Simulation summary

When Pt2CuIn in Fm-3m is calculated with DFT (PBEsol), the cell volume (16 atoms) is 244.3 Å³.